DFT results

Td-WTe2/1L arsenene junction | r2SCAN+rVV10 | unrelaxed work of separation: 0.265 J/m² | spacing: 3.24 Å | work function of the contact: 4.71 eV | change of vacuum level on adding the sheet: 0.0595 eV
PaRbTe2Cl (space group P21/m) | r2SCAN+rVV10 | nearest neighbours (Pa–Cl): 2.63 Å | nearest neighbours (Pa–Te): 3.03 Å | nearest neighbours (Rb–Cl): 3.22 Å
BiSc2Se (space group P-6m2) | r2SCAN | shear modulus: 43 GPa | Young's modulus: 107 GPa
Ge2Te3 (space group P-3) | HSE06 | theoretical least direct gap: 1.68 eV
lanthanum(III) molybdate (space group C2/c), 600 K | r2SCAN | frequency below which heat is carried in 100 nm grains (50%): 46 cm-1 | frequency below which heat is carried in 100 nm grains (90%): 355 cm-1
Zn3BeTe4 (space group P-43m), Cr on Zn's site | r2SCAN+rVV10 with HSE06 band edges | transition level above valence band (+1/0): 0.19 eV | transition level below conduction band (+1/0): 2.59 eV | transition level above valence band (0/-1): 1.35 eV | transition level below conduction band (0/-1): 1.43 eV
Ba4Li3AgCu4As8 (space group I-42m) | SevenNet-0 (machine-learned potential) | volume: 21.4 Å³/atom
Zn3NaRb4F12 (space group Im-3m) | HSE06 | theoretical band gap: 0.00 eV
gadolinium vanadate (space group I41/amd) | HSE06 | energy of formation: -3.11 eV/atom
cubic TiN(100)/orthorhombic BaZnF4(110) junction, coincidence cell 2 | r2SCAN+rVV10 | shortest distance across: 1.97 Å | interface dipole: -0.245 eV
MoWNiCo amorphous alloy (atomic ratio Mo:W:Ni:Co = 52:25:14:9) | r2SCAN (remark: a learned potential made the glass; some cells are partly ordered) | density: 12.2 g/cm³
Ti on AlGaSb2(001) | r2SCAN with HSE06 band edges (remark: this method failed a lab check: a barrier's change between two contacts on one III–V crystal; this method failed a lab check: a barrier's change between two nitrides or other such compounds on Si or Ge) | electron barrier: 0.381 eV | hole barrier: 0.467 eV
IrMn3 (space group Pm-3n) | PBEsol (remark: not the ground state) | lowest optical phonon at the zone centre (negative if imaginary): 103.1 cm⁻¹
KPO2NH (space group R-3) | r2SCAN | energy of formation: -1.69 eV/atom
Ag3SeO4F (space group P-43m) | r2SCAN | electrons per atom (filled shells, Ag 4d): 9.9 | band centre from the valence band top (filled shells, Ag 4d): -1.30 eV | electrons per atom (filled shells, Se 4p): 1.4 | band centre from the valence band top (filled shells, Se 4p): -6.99 eV | electrons per atom (filled shells, O 2p): 4.9 | band centre from the valence band top (filled shells, O 2p): -4.11 eV
TcScCa2O6 (space group P21/c) | HSE06 | theoretical least direct gap: 1.42 eV